First-principles data

Task: estimate the r2SCAN meta-GGA result for AgCuAl2S4 (I-42m).
Answer: powder d_eff 4.48 pm/V, largest nonlinear optical coefficient d with fundamental and second harmonic polarised in the same direction 6.12 pm/V and Miller coefficient 0.045 pm/V

Q: What does r2SCAN meta-GGA give for lithium scandium pyrophosphate (P2_1)?
A: The powder d_eff is 0.63 pm/V, the largest nonlinear optical coefficient d with fundamental and second harmonic polarised in the same direction is 0.88 pm/V and the Miller coefficient is 0.136 pm/V.